Calculated properties

When FrCsH₂O₂ in Cm is calculated with HSE06, the mass density is 5.353 g cm⁻³, the mean nearest-neighbor separation is 1.664 Å, the average nearest-neighbor distance around Fr (CN = 11) is 3.251 Å and the average nearest-neighbor distance around Cs (CN = 11) is 3.247 Å. We ran PET-OMAD-S (machine-learned potential) on ordered BeSnP₀.₅As₁.₅ in C2 (+1.5% biaxial strain in the (001) plane) and found that its lowest optical phonon frequency at Γ (imaginary shown as negative) is 81.98 cm-1. We ran r2SCAN+U on a La₅Cr₅O₁₄(1 0 1) slab in C2 (remark: may be polar) and found that its surface energy γ is 1.49 J m-2. When ordered Hf₀.₇₅Zr₀.₂₅O₂ in P-1 is calculated with r2SCAN, the mh* (Fröhlich model) is 2.8 m₀ and the Frohlich mass (electron) is 1.9 m₀. We ran r2SCAN+rVV10 on K3AlP2 in P-1 and found that its bulk modulus B0 is 22 GPa. We ran r2SCAN on marcasite-type RuTe₂ and found that its frequency ω of the strongest infrared-active mode is 235 cm-1, its infrared intensity IIR of the strongest IR-active phonon is 357 km/mol, its ΣI_IR is 1113 km/mol and its highest polar LO phonon frequency is 267 cm-1. We ran HSE06 on a hydrogen interstitial in BeSnAsP in I2₁2₁2₁ and found that its transition level (-/+) above Ev is 0.93 eV and its transition level (-/+) below Ec is 0.44 eV. When YAgOS in R-3m is calculated with r2SCAN, the n-type DOS effective mass is 0.47 m₀, the NC (300 K) is 8e+18 cm⁻³, the energy of the next conduction band above the lowest one is 2.12 eV, the effective mass (holes) is 1.5 m₀, the density of states effective mass of holes is 3.2 m₀ and the 300 K effective density of valence-band states NV is 1.4e+20 cm⁻³. When the Ga₀.₀₆₂₅Al₀.₉₃₇₅P/Al₀.₈₁₂₅Ga₀.₁₈₇₅As₀.₆₈₇₅P₀.₃₁₂₅ interface, coherently strained to (110)-oriented GaAs is calculated with HSE06+SOC, the CBM of Al0.8125Ga0.1875As0.6875P0.3125 relative to Ga0.0625Al0.9375P is 0.251 eV, the VBM of Ga0.0625Al0.9375P relative to Al0.8125Ga0.1875As0.6875P0.3125 is -0.304 eV, the computed band gap of Ga0.0625Al0.9375P is 2.034 eV and the computed band gap of Al₀.₈₁₂₅Ga₀.₁₈₇₅As₀.₆₈₇₅P₀.₃₁₂₅ is 1.981 eV. We ran PBEsol on Fe3CoPdCu in P3m1 and found that its DOS near EF (about ±0.2 eV) is 0.735 states/eV per atom, its spin polarization near the Fermi level is -61.13 %, its highest spin moment of any atom is 2.616 μ_B, its magnetocrystalline anisotropy energy E_MCA (positive favors an easy axis) is -0.028 meV atom⁻¹, its E_MCA/V (easy axis positive) is -0.378 MJ/m³ and its mL (most magnetic element) is 0.053 μ_B. When antimony (0001) (R-3m) on top of LaRh₂ (100) (Fd-3m) is calculated with r2SCAN+rVV10, the ideal work of separation (W_sep) is 2.30 J m-2, the shortest nearest-neighbor distance across the interface is 2.55 Å and the interfacial contact potential is 1.03 eV. We ran r2SCAN+U on Ca₂TaWO₆ in P2₁/c and found that its elastic tensor component C46 is -8.7 GPa. When RbTa₃O₆(SeO₃)₂ in P-3m1 is calculated with r2SCAN, the shortest Se–O bond length is 1.72 Å, the shortest Ta–O bond length is 1.88 Å and the shortest Rb–O bond length is 3.25 Å. We ran r2SCAN on a BaGe₇P₁₂(02-21) slab in R-3 (terminated by a half-occupied layer of Ge over P, from the bulk band edges) and found that its surface electron affinity χ is 3.79 eV. We ran MACE-MPA-0 (machine-learned potential) on Co₇Cu in Fm-3m and found that its ΔHf is 0.07 eV per atom. When electrons in Ag2HgSiTeS3 in Cm is calculated with HSE06+SOC, the Seebeck coefficient S at T = 600 K and doping concentration 1e+18 cm⁻³ is -386 μV/K, the Seebeck coefficient S at T = 600 K and doping concentration 1e+19 cm⁻³ is -199 μV/K and the Seebeck coefficient S at T = 600 K and doping concentration 1e+20 cm⁻³ is -79 μV/K.